Computed values

* Ba2Au2BiSb [P-6m2, No. 187]: r2SCAN+rVV10 mean net atomic charge of Ba from Bader analysis 1.35 e, mean net atomic charge of Au from Bader analysis -0.81 e, mean net atomic charge of Bi from Bader analysis -0.50 e, mean net atomic charge of Sb from Bader analysis -0.58 e
* Y2Ru3Ge5 [Ibam, No. 72]: r2SCAN meta-GGA mean net atomic charge of Y from Bader analysis 1.74 e, mean net atomic charge of Ru from Bader analysis -0.77 e, mean net atomic charge of Ge from Bader analysis -0.23 e
* Y2CmN3 [P-3m1, No. 164]: r2SCAN meta-GGA mean net atomic charge of Y from Bader analysis 1.97 e, mean net Bader charge per curium atom 1.75 e, mean net atomic charge of N from Bader analysis -1.89 e
* TaNb14Sn [P4/mmm, No. 123]: r2SCAN meta-GGA mean net atomic charge of Ta from Bader analysis -0.10 e, mean net atomic charge of Nb from Bader analysis 0.08 e, mean net atomic charge of Sn from Bader analysis -0.97 e
* BaSr2Ag2 [P21/m]: r2SCAN meta-GGA mean net atomic charge of Ba from Bader analysis 0.99 e, mean net atomic charge of Sr from Bader analysis 1.17 e, mean net atomic charge of Ag from Bader analysis -1.66 e
* La6AuS5 [C2/m, No. 12]: r2SCAN+rVV10 mean net atomic charge of La from Bader analysis 1.58 e, mean net atomic charge of Au from Bader analysis -1.77 e, mean net atomic charge of S from Bader analysis -1.55 e
* Cs4KMn3Br12 [Im-3m, No. 229]: r2SCAN+U+rVV10 mean net atomic charge of Cs from Bader analysis 0.86 e, mean net atomic charge of K from Bader analysis 0.81 e, mean net atomic charge of Mn from Bader analysis 1.39 e, mean net atomic charge of Br from Bader analysis -0.70 e
* LaCuPCl [R-3m, No. 166]: r2SCAN+rVV10 mean net atomic charge of La from Bader analysis 1.74 e, mean net atomic charge of Cu from Bader analysis 0.24 e, mean net atomic charge of P from Bader analysis -1.23 e, mean net atomic charge of Cl from Bader analysis -0.76 e
* RhOF [P21, No. 4]: r2SCAN meta-GGA mean net atomic charge of Rh from Bader analysis 1.52 e, mean net atomic charge of O from Bader analysis -0.87 e, mean net atomic charge of F from Bader analysis -0.65 e
* Ba2ZnSbS5 [Cmc21, No. 36]: r2SCAN+rVV10 mean net atomic charge of Ba from Bader analysis 1.48 e, mean net atomic charge of Zn from Bader analysis 0.92 e, mean net atomic charge of Sb from Bader analysis 1.45 e, mean net atomic charge of S from Bader analysis -1.06 e
* CsKTe5 [Cm]: r2SCAN+rVV10 mean net atomic charge of Cs from Bader analysis 0.75 e, mean net atomic charge of K from Bader analysis 0.83 e, mean net atomic charge of Te from Bader analysis -0.31 e
* K4SbBr [C2/c, No. 15]: r2SCAN+rVV10 mean net atomic charge of K from Bader analysis 0.75 e, mean net atomic charge of Sb from Bader analysis -2.09 e, mean net atomic charge of Br from Bader analysis -0.90 e
* Y5ZrRh6 [Immm, No. 71]: r2SCAN meta-GGA mean net atomic charge of Y from Bader analysis 1.61 e, mean net atomic charge of Zr from Bader analysis 1.62 e, mean net atomic charge of Rh from Bader analysis -1.61 e
* Zr5Au3S [P63/mcm, No. 193]: r2SCAN meta-GGA mean net atomic charge of Zr from Bader analysis 1.47 e, mean net atomic charge of Au from Bader analysis -1.96 e, mean net atomic charge of S from Bader analysis -1.48 e
* Ti3PdZn4 [Pmmn, No. 59]: r2SCAN meta-GGA mean net atomic charge of Ti from Bader analysis 0.81 e, mean net atomic charge of Pd from Bader analysis -0.96 e, mean net atomic charge of Zn from Bader analysis -0.37 e
* Hf4NbC5 [I4/m]: r2SCAN meta-GGA mean net atomic charge of Hf from Bader analysis 2.06 e, mean net atomic charge of Nb from Bader analysis 1.91 e, mean net atomic charge of C from Bader analysis -2.03 e
* Ca3Zn3Si [C2/m, No. 12]: r2SCAN meta-GGA mean net atomic charge of Ca from Bader analysis 1.32 e, mean net atomic charge of Zn from Bader analysis -0.92 e, mean net atomic charge of Si from Bader analysis -1.22 e
* Cm4Se7S [P1, No. 1]: r2SCAN meta-GGA mean net Bader charge per curium atom 1.79 e, mean net atomic charge of Se from Bader analysis -0.84 e, mean net atomic charge of S from Bader analysis -1.26 e
* C11H8CdClN3S [P-1]: r2SCAN+rVV10 mean net atomic charge of Cd from Bader analysis 1.25 e, mean net atomic charge of C from Bader analysis 0.24 e, mean net atomic charge of N from Bader analysis -1.35 e, mean net atomic charge of H from Bader analysis 0.09 e, mean net atomic charge of S from Bader analysis 0.16 e, mean net atomic charge of Cl from Bader analysis -0.68 e
* Y5Cu2In [I4/mcm]: r2SCAN meta-GGA mean net atomic charge of Y from Bader analysis 1.32 e, mean net atomic charge of Cu from Bader analysis -1.98 e, mean net atomic charge of In from Bader analysis -2.50 e
* HfNiPd [I4mm, No. 107]: r2SCAN meta-GGA mean net atomic charge of Hf from Bader analysis 1.64 e, mean net atomic charge of Ni from Bader analysis -0.66 e, mean net atomic charge of Pd from Bader analysis -0.97 e
* C12H7ClFN3 [P-1, No. 2]: r2SCAN+rVV10 mean net atomic charge of C from Bader analysis 0.25 e, mean net atomic charge of H from Bader analysis 0.10 e, mean net atomic charge of N from Bader analysis -0.95 e, mean net atomic charge of Cl from Bader analysis -0.21 e, mean net atomic charge of F from Bader analysis -0.70 e
* Ba5Ga2Sb [I4/mcm, No. 140]: r2SCAN meta-GGA mean net atomic charge of Ba from Bader analysis 1.03 e, mean net atomic charge of Ga from Bader analysis -1.53 e, mean net atomic charge of Sb from Bader analysis -2.01 e
* BaCaPtSi3 [Fmmm, No. 69]: r2SCAN meta-GGA mean net atomic charge of Ba from Bader analysis 1.26 e, mean net atomic charge of Ca from Bader analysis 1.44 e, mean net atomic charge of Pt from Bader analysis -1.60 e, mean net atomic charge of Si from Bader analysis -0.37 e
* Cu2B2Se3S [C2]: r2SCAN meta-GGA mean net atomic charge of Cu from Bader analysis 0.44 e, mean net atomic charge of B from Bader analysis 0.99 e, mean net atomic charge of Se from Bader analysis -0.60 e, mean net atomic charge of S from Bader analysis -1.07 e
* Hf2NiAl8 [P4/mmm]: r2SCAN meta-GGA mean net atomic charge of Hf from Bader analysis 0.77 e, mean net atomic charge of Ni from Bader analysis -3.65 e, mean net atomic charge of Al from Bader analysis 0.26 e
* Ca2PtGa6 [P-3m1]: r2SCAN meta-GGA mean net atomic charge of Ca from Bader analysis 1.36 e, mean net atomic charge of Pt from Bader analysis -1.44 e, mean net atomic charge of Ga from Bader analysis -0.21 e
* Pd5ZnAl2 [Pbam]: r2SCAN meta-GGA mean net atomic charge of Pd from Bader analysis -0.81 e, mean net atomic charge of Zn from Bader analysis 0.46 e, mean net atomic charge of Al from Bader analysis 1.79 e
* K2Y2Sb2S9 [Pba2, No. 32]: r2SCAN meta-GGA mean net atomic charge of K from Bader analysis 0.83 e, mean net atomic charge of Y from Bader analysis 2.01 e, mean net atomic charge of Sb from Bader analysis 1.27 e, mean net atomic charge of S from Bader analysis -0.92 e
* ScNb2Pt9 [P4/mmm, No. 123]: r2SCAN meta-GGA mean net atomic charge of Sc from Bader analysis 1.73 e, mean net atomic charge of Nb from Bader analysis 1.69 e, mean net atomic charge of Pt from Bader analysis -0.57 e
* Ta2Mn3Ir [R-3m, No. 166]: r2SCAN meta-GGA mean net atomic charge of Ta from Bader analysis 0.91 e, mean net atomic charge of Mn from Bader analysis 0.06 e, mean net atomic charge of Ir from Bader analysis -2.00 e
* ZrPdGa [P63/mmc, No. 194]: r2SCAN meta-GGA mean net atomic charge of Zr from Bader analysis 1.42 e, mean net atomic charge of Pd from Bader analysis -1.17 e, mean net atomic charge of Ga from Bader analysis -0.25 e